{"formula": "Ga4PdNiSr2", "sg": "Amm2", "xc": "DFT (r2SCAN)", "elastic constant (C44) [GPa]": 21.4, "elastic constant (C55) [GPa]": 25.9, "elastic constant (C66) [GPa]": 52.9}
{"formula": "AlAgGeTe4", "sg": "I-4", "xc": "r2SCAN and r2SCAN+rVV10", "highest polar longitudinal frequency [cm-1]": 324}
{"formula": "Pb(111)/AlN(11−20)", "xc": "r2SCAN+rVV10", "remark": "this method failed its lab check", "work of separation [J/m²]": 0.65, "work of adhesion (at most twice the metal's surface energy) [J/m²]": 0.65, "contact angle [degrees]": 66}
{"formula": "InLaS3", "sg": "Pnma", "case": "valence-band holes", "xc": "HSE06 with spin–orbit coupling", "highest power factor over relaxation time (300 K) [×10¹⁰ W/(m K² s)]": 16, "highest power factor over relaxation time (600 K) [×10¹⁰ W/(m K² s)]": 31, "highest power factor over relaxation time (900 K) [×10¹⁰ W/(m K² s)]": 38}
{"formula": "Ga2Au2AgCu2", "sg": "C2/m", "xc": "DFT (r2SCAN)", "field gradient Vzz (Ga) [×10²¹ V/m²]": -1.86, "field gradient's asymmetry (Ga)": 0.49, "quadrupole coupling size (Ga) [MHz]": 7.70, "highest NQR line (Ga) [MHz]": 4.00}
{"formula": "MoTiHf2O8", "sg": "C2/m", "xc": "DFT (PBEsol)", "volume [Å³ per atom]": 11.6}
{"formula": "Ni4P2O9", "sg": "Pnma", "xc": "r2SCAN+rVV10", "net magnetic moment [μB per atom]": 0.53}
{"formula": "zinc-blende InP", "sg": "F-43m", "case": "C on P's site next to Zn on In's site", "xc": "hybrid DFT (HSE06)", "remark": "C_P–Zn_In(+2) can rearrange into a lower defect; the host may rearrange around C_P–Zn_In(+2); shallow levels aren't counted", "highest stable charge [e]": 2}
{"formula": "HgZn4Te3S2", "sg": "P1", "xc": "DFT (PBEsol)", "mean electron effective mass [electron masses]": 0.09}
{"formula": "AuPdAgF6", "sg": "P42nm", "case": "n-type carriers", "xc": "HSE06 with spin–orbit coupling", "Seebeck coefficient at 900 K (doping 1e+18 per cm³) [μV/K]": -539, "Seebeck coefficient at 900 K (doping 1e+19 per cm³) [μV/K]": -547, "Seebeck coefficient at 900 K (doping 1e+20 per cm³) [μV/K]": -361, "Seebeck coefficient at 900 K (doping 1e+21 per cm³) [μV/K]": -177}
{"formula": "Sc5Co4Ge", "sg": "P4/mmm", "case": "on the lattice of Sc5Co4Sn", "xc": "DFT (PBEsol)", "mean distance to the nearest neighbour [Å]": 2.724, "mean distance from the Ge site to its 12 nearest neighbours [Å]": 3.037}
{"formula": "Sr10Bi4O3", "sg": "I4/mmm", "xc": "r2SCAN+rVV10", "colour CIELAB (L*)": 55, "colour CIELAB (a*)": -5, "colour CIELAB (b*)": -13, "colour CIELAB (C*)": 14}
{"formula": "In6MgBa", "sg": "P4/mmm", "xc": "DFT (r2SCAN)", "interband ε2 (0.5 eV)": 100, "interband ε2 (0.75 eV)": 45, "interband ε2 (1 eV)": 31, "interband ε2 (1.25 eV)": 27, "interband ε2 (1.5 eV)": 27, "interband ε2 (2 eV)": 24}
{"formula": "AlMoFe2", "sg": "Fm-3m", "xc": "DFT (r2SCAN)", "electrons per atom (filled shells, Fe 3d)": 6.8, "band centre from the Fermi level (filled shells, Fe 3d) [eV]": -2.57, "electrons per atom (filled shells, Mo 4d)": 5.4, "band centre from the Fermi level (filled shells, Mo 4d) [eV]": -3.06, "electrons per atom (filled shells, Al 3p)": 2.6, "band centre from the Fermi level (filled shells, Al 3p) [eV]": -3.75}
{"formula": "monoclinic WZnSr2O6", "xc": "DFT (r2SCAN)", "bulk modulus [GPa]": 151}
{"formula": "SnInCo3S2", "sg": "R-3m", "xc": "DFT (r2SCAN)", "colour CIELAB (L*)": 70, "colour CIELAB (a*)": 1, "colour CIELAB (b*)": 0.00, "colour CIELAB (C*)": 1}
{"formula": "ScS2", "sg": "R3m", "xc": "rev-vdW-DF2", "density [g/cm³]": 2.76, "energy above competing phases [meV/atom]": 368}
{"formula": "ZrCoGa2", "sg": "Cmcm", "xc": "DFT (r2SCAN)", "lattice constant a [Å]": 4.019, "lattice constant b [Å]": 9.485, "lattice constant c [Å]": 6.373, "density [g/cm³]": 7.918, "mean distance to the nearest neighbour [Å]": 2.485}
{"formula": "RuNb5", "sg": "P4/mmm", "xc": "DFT (PBEsol)", "lowest optical phonon at the zone centre (negative if imaginary) [cm⁻¹]": 79.41}
{"formula": "Sr3Tl2Cl8", "sg": "C2/m", "xc": "r2SCAN+rVV10 shifted to the HSE06 gap", "onset of direct absorption at 1 per μm [eV]": 5.58, "calculated onset above band gap [eV]": 0.23, "onset of direct absorption at 10 per μm [eV]": 5.89, "direct absorption at 589 nm [per μm]": 0.00, "efficiency of an ideal solar cell 0.5 μm thick by direct absorption [%]": 0.0}
{"formula": "Cu4Ca3Ba2TlO11", "sg": "Pmm2", "xc": "DFT (r2SCAN)", "electrons per atom (filled shells, Tl 6s)": 0.9, "band centre from the Fermi level (filled shells, Tl 6s) [eV]": -5.07, "electrons per atom (filled shells, Tl 6p)": 0.8, "band centre from the Fermi level (filled shells, Tl 6p) [eV]": -2.32, "electrons per atom (filled shells, Ba 5p)": 5.9, "band centre from the Fermi level (filled shells, Ba 5p) [eV]": -10.56}
{"formula": "ZnAgCaSr", "sg": "Amm2", "xc": "DFT (r2SCAN)", "field gradient Vzz (Sr) [×10²¹ V/m²]": -1.17, "field gradient's asymmetry (Sr)": 0.07, "quadrupole coupling size (Sr) [MHz]": 8.62, "highest NQR line (Sr) [MHz]": 1.44, "field gradient Vzz (Ca) [×10²¹ V/m²]": 0.98, "field gradient's asymmetry (Ca)": 0.76}
{"formula": "Mo2K2O7", "sg": "C2/m", "xc": "DFT (r2SCAN)", "energy above hull [meV/atom]": 32, "cohesive energy [eV/atom]": 5.20, "density [g/cm³]": 2.86}
{"formula": "BeSeO3·H2O", "sg": "P212121", "case": "Li_Be defect, growth conditions most conducive to defect formation", "xc": "r2SCAN with HSE06 band edges", "formation energy with Fermi level in mid gap [eV]": 0.10}
{"formula": "InSiTe", "sg": "R-3m", "case": "Va_Si⁰ defect, at the Si-rich extreme", "xc": "r2SCAN+rVV10", "unrelaxed formation energy [eV]": 3.54}
{"formula": "GaCuKF6", "sg": "P21/c", "xc": "DFT (r2SCAN)", "net magnetic moment [μB per atom]": 0.00}
{"formula": "SnMnSr2O6", "sg": "Fm-3m", "xc": "r2SCAN+U", "calculated band gap [eV]": 1.06}
{"formula": "SmAgPb", "sg": "P63mc", "xc": "DFT (r2SCAN)", "remark": "4f levels left out", "calculated band gap with spin-orbit coupling [eV]": 0.00}
{"formula": "Zn3Mg2Sr", "sg": "Cmcm", "xc": "DFT (r2SCAN)", "electrons per atom (filled shells, Zn 3d)": 10, "band centre from the Fermi level (filled shells, Zn 3d) [eV]": -7.41}
{"formula": "AgRhMg4", "sg": "P4/mmm", "case": "under an applied pressure of 4.5 GPa", "xc": "PBEsol+SOC", "calculated band gap [eV]": 0.00}
{"formula": "Cs3NaGe4", "sg": "Cmcm", "xc": "DFT (r2SCAN)", "mean Bader charge (Cs) [e]": 0.71, "mean Bader charge (Na) [e]": 0.79, "mean Bader charge (Ge) [e]": -0.73}
{"formula": "Al6Zn5Ag", "sg": "Cmmm", "xc": "DFT (r2SCAN)", "elastic constant (C44) [GPa]": 15.0, "elastic constant (C55) [GPa]": 15.1, "elastic constant (C66) [GPa]": 19.0}